Calculated properties

Calculations on 2H-gallium antimonide with PBEsol yield a unit cell volume of 114.1 Å³ and a number of atoms in the cell of 4.
Calculations on Sr2Pd3AuZn4 [P-4m2] with r²SCAN yield a volume of the conventional unit cell of 200.8 Å³ and a number of atoms in the cell of 10.
With LDA, we obtain for zinc-blende aluminum phosphide [F4̄3m, cubic] a unit cell volume of 160.5 Å³ and a number of formula units Z of 4.
With r²SCAN, we obtain for SnZrPb₂O₆ [Imm2, orthorhombic] a cell volume of 285.8 Å³, a number of atoms in the cell of 20 and a volume per atom of 14.29 Å³.
With HSE06, we obtain for Rb₂TeO₄ (rubidium tellurate) [I4/mmm, tetragonal] a volume of the unit cell of 226.8 Å³, a number of atoms in the cell of 14 and a volume per atom of 16.20 Å³.
Calculations on V₄Ta [I4/m, tetragonal] with HSE06 yield a volume of the unit cell (10 atoms) of 141.6 Å³.
With r2SCAN+U, we obtain for Fe₃Li₅F₁₂ [P1, triclinic] a unit-cell volume of 206.4 Å³, a number of atoms in the cell of 20 and a volume per atom of 10.32 Å³.
Calculations on LaScS2 [P4/mmm] with PBEsol yield a unit cell volume of 85.62 Å³ and a number of formula units Z of 1.
Calculations on AlIn₆Sb₇ [R3m, rhombohedral] with PET-OMAD-S (machine-learned potential) yield a volume of the unit cell (hexagonal axes) of 1419 Å³ and a number of atoms in the cell of 42.
Calculations on delta-TaN [Fm-3m] with r²SCAN yield a unit cell volume (Z = 4) of 84.96 Å³.
Calculations on Cu₃NiCa₄ [Pmm2, orthorhombic] with PBEsol yield a conventional cell volume (8 atoms) of 178.5 Å³ and a volume per atom of 22.31 Å³.
With r²SCAN, we obtain for BiMnMg [P2₁/m, monoclinic] a cell volume V of 135.7 Å³ and a number of formula units Z of 2.
Calculations on MgLaNi4 [F-43m] with LDA yield a unit cell volume (24 atoms) of 335.8 Å³.
Calculations on Ge3WN6 [P1] with r²SCAN yield a unit cell volume of 147.5 Å³ and a number of formula units Z of 1.
Calculations on Ti2GeC MAX phase [P63/mmc] with BEEF-vdW yield a cell volume of 107.5 Å³ and a number of formula units Z of 2.
Calculations on Zn₃Pb₂Mg₂S₇ [Cm, monoclinic] with MACE-MPA-0 (machine-learned potential) yield a cell volume V of 689.1 Å³, a number of atoms in the cell of 28 and a volume per atom of 24.61 Å³.
With r²SCAN, we obtain for Ti7Ge [C2/m] a unit cell volume of 269.9 Å³ and a number of formula units Z of 2.
With r²SCAN, we obtain for Zn₁₂Pt₇Ba₂ [P6̄, hexagonal] a unit-cell volume of 368.1 Å³ and a number of atoms in the cell of 21.
Calculations on Tl2PtI4Br2 [C2/m] with r2SCAN+rVV10 yield a conventional cell volume of 607.3 Å³ and a number of formula units Z of 2.
With Stillinger-Weber (force field), we obtain for Cd₂SSe [P3m1, trigonal] a unit-cell volume of 419.7 Å³ and a number of formula units Z of 4.
Calculations on CoCa₂O₃ [C2/m, monoclinic] with PBEsol (remark: not the ground state) yield a unit cell volume of 143.4 Å³, a number of formula units Z of 2 and a volume per atom of 11.95 Å³.
Calculations on fergusonite gadolinium niobate with r²SCAN yield a volume of the unit cell (24 atoms) of 304.8 Å³.
Calculations on TlBrF₄ [I4/mcm, tetragonal] with r2SCAN+rVV10 yield a unit-cell volume of 446.6 Å³, a number of atoms in the cell of 24 and a volume per atom of 18.61 Å³.
With r²SCAN, we obtain for Ca2PaN3 [C2/c] a unit cell volume (24 atoms) of 364.6 Å³.
With r2SCAN+U, we obtain for NaCuMn2F8 [P-1] a volume of the conventional unit cell of 151.2 Å³ and a number of atoms in the cell of 12.
Calculations on SnGe [Cm, monoclinic] with r2SCAN+D3(BJ) yield a volume of the conventional unit cell of 340.2 Å³ and a number of formula units Z of 6.
With r²SCAN, we obtain for Ag₃Si₄H₄I₃ [P1̄, triclinic] a cell volume of 733.9 Å³ and a number of atoms in the cell of 28.
With r²SCAN, we obtain for PbLiClF₂ [Cmcm, orthorhombic] a unit cell volume of 353.2 Å³ and a number of atoms in the cell of 20.
With GAM, we obtain for Pd₄Ba₄TeSe₃ [Imm2, orthorhombic] a volume of the conventional unit cell of 694.6 Å³, a number of formula units Z of 2 and a volume per atom of 28.94 Å³.
Calculations on GaCoDy [Pnma, orthorhombic] with r²SCAN yield a volume of the conventional unit cell of 214.8 Å³ and a number of formula units Z of 4.
With r2SCAN+SOC, we obtain for Ti₃ZrSb₂P₂ [P3m1, trigonal] a volume of the conventional unit cell of 150.6 Å³, a number of atoms in the cell of 8 and a volume per atom of 18.83 Å³.
Calculations on TaSiC2 [R3m] with MACE-MPA-0 (machine-learned potential) yield a unit cell volume (hexagonal axes) of 148.2 Å³ and a number of formula units Z of 3.